First-principles data

r2SCAN gives TiCo4Ir (F-43m) a ⟨q_Bader⟩(Ti) of 1.51 e, a ⟨q_Bader⟩(Co) of -0.11 e and a ⟨q_Bader⟩(Ir) of -1.08 e.

r2SCAN gives DyCoSn (Pnma) a Dy 5d orbital occupancy per atom of 2.3, a centroid of the occupied Dy 5d PDOS (EF = 0) of -2.22 eV, a Co 3d orbital occupancy per atom of 7.8, a centroid of the occupied Co 3d PDOS (EF = 0) of -2.16 eV, a Sn 5s orbital occupancy per atom of 1.3 and a centroid of the occupied Sn 5s PDOS (EF = 0) of -7.96 eV.

r²SCAN with HSE06 band edges gives a Sr-on-Au antisite (Sr_{Au}) in SrAu2O4 (I41/a) (chemical potential limit: equilibrium with host decomposition phases) (remark: further charges may be stable) an E_f(q = -1, EF = E_VBM) of 3.44 eV.

r²SCAN + SOC gives free carriers (electrons) in PbC12N4H10Cl2 (P-1) a maximum S²σ/τ at 300 K of 6.7 ×10¹⁰ W/(m K² s), a maximum S²σ/τ at 600 K of 7.2 ×10¹⁰ W/(m K² s) and a maximum S²σ/τ at 900 K of 6.1 ×10¹⁰ W/(m K² s).

GW (G0W0@r²SCAN) gives Y3SbO7 (Cmcm) a computed minimum vertical gap between the valence and conduction bands of 5.77 eV, a quasiparticle weight at the valence band maximum of 0.78, a Z_CBM of 0.83, a computed E_gap with SO coupling of 5.51 eV and a computed direct gap Eg,dir with spin-orbit coupling included of 5.77 eV.

r²SCAN+rVV10 predicts that CaIn2SnTe4 (P2/m) has a ⟨q_Bader⟩(Ca) of 1.44 e, a ⟨q_Bader⟩(In) of 0.71 e, a ⟨q_Bader⟩(Sn) of 0.66 e and a ⟨q_Bader⟩(Te) of -0.88 e.

r2SCAN gives amorphous Si6Se94 (remark: a learned potential made the glass) an εs of 7.947.

HSE06 gives Pt3Se4 (R-3m) a computed bandgap energy of 0.00 eV.

r2SCAN predicts that ScIn2AlN4 (Amm2) (at 8 GPa) has a computed smallest direct gap of 1.885 eV.

r²SCAN+U gives Ca2Cu3Mn3Ti2Tc6O24 (P2) a maximum atomic magnetic moment μ_max of 4.33 μB, a μ_0M_s of 0.22 T and a min(E_non-FM) − EFM of -132 meV per magnetic atom.

r²SCAN+U predicts that Ca2LaCu2GaO7 (Ima2) has a La NQCC (absolute value) of 65.9 MHz, a highest-frequency La NQR line of 14.1 MHz, an electric field gradient Vzz at Cu of -13.5 ×10²¹ V/m², an EFG asymmetry parameter η at the Cu site of 0.05, a Cu NQCC (absolute value) of 72.0 MHz and a highest-frequency Cu NQR line of 36.0 MHz.

r2SCAN gives CaZn3 (Cmcm) a reflectance (λ = 450 nm) of 60 %, a reflectance (λ = 550 nm) of 61 %, a reflectance (λ = 633 nm) of 62 % and a reflectance (λ = 650 nm) of 62 %.

TM predicts that a neutral In vacancy (site 3 of 3) in In3Ga4AsSb6 (P1) (28-atom cell, from the pure elements) (remark: doubtful: it includes the strain energy of another functional's geometry) has a defect formation energy of 1.98 eV.

r²SCAN+U predicts that MgNiGa4O8 (R3m) has a VB1–VB2 splitting in the spin channel of the VBM of 0.00 eV.

LDA gives ZrTe (P4/nmm) (+2.4% isotropic strain within the (001) plane) an E(ε) − E(0) of 15.27 meV per atom and a half-trace of the in-plane stress tensor (compression negative) of 4.266 GPa.

r2SCAN gives Hf3Ir5B2 (P4/mbm) a wavelength of the reflectance dip of 540 nm and a R_min at the reflectivity dip of 45 %.

r2SCAN predicts that the V 2p core level of TiVN2 (P4/mmm) (reference: vanadium, in space group 229) has a core-electron binding energy (CEBE) measured from the Fermi level of 512.76 eV, a core-level binding energy shift of 0.66 eV, an initial-state contribution to the binding energy shift of 0.80 eV and a relaxation contribution to the binding energy shift of -0.13 eV.

r²SCAN shifted to the HSE06 gap predicts that K3GeF7 (P4/mbm) has a long-wavelength index of refraction of 1.41, a clamped-ion dielectric permittivity ε(∞) of 1.98, a refractive index at 589 nm of 1.41, a Δn (long-wavelength limit) of 0.004, a Δn at 589 nm of 0.004 and an Abbe number of 110.

r²SCAN+rVV10 gives amorphous Si17Se83 (remark: a learned potential made the glass; its conductivities tend to be high) a Cahill minimum lattice thermal conductivity at 300 K of 0.24 W/mK, a high-temperature limit of the Cahill-Pohl minimum thermal conductivity of 0.24 W/mK, a vL of 2.03 km s⁻¹ and a transverse speed of sound of 1.10 km s⁻¹.

r2SCAN predicts that La2Pt4AuAl3 (P-4m2) has a plasma energy ħω_p of 3.81 eV, an rms electron group velocity at EF of 5.39 ×10⁵ m/s, a product of resistivity and mean free path of 19.1 ×10⁻¹⁶ Ω m², a minimum unscreened plasma frequency of 3.12 eV, a maximum Drude plasma frequency of 4.11 eV and a ρ × λ (best axis) of 16.1 ×10⁻¹⁶ Ω m².

HSE06 gives Li8ZrSnO8 (Amm2) an electron band mass of 0.67 mₑ.

r²SCAN+rVV10 shifted to the HSE06 gap gives Tl3NdSm2S6 (C2/m) a long-wavelength index of refraction of 2.59, a clamped-ion dielectric permittivity ε(∞) of 6.70, a refractive index at 589 nm of 2.78, a Δn (long-wavelength limit) of 0.040, a Δn at 589 nm of 0.052 and a direct absorption onset at α = 1 μm⁻¹ of 2.99 eV.

r2SCAN predicts that TaCo3Ru4 (Im-3m) has a maximum atomic magnetic moment μ_max of 2.33 μB, a μ_0M_s of 1.21 T, a Fermi-level spin polarization magnitude of 41 % and a min(E_non-FM) − EFM of 62 meV per magnetic atom.

r²SCAN with HSE06 band edges gives a Cu-on-Be substitution (Cu_{Be}) in BeSeO3·H2O (P212121) an E_ZPL (hole capture, initial charge -1) of 3.52 eV, an E_rel (h⁺ capture at q = -1) of 1.13 eV, an avg. phonon energy (h⁺ capture at q = -1) of 80 meV, a peak emission energy Eem for hole capture at charge -1 (if radiative) of 2.38 eV and a FWHM at 300 K of the luminescence from hole capture by a centre of charge -1 of 0.74 eV.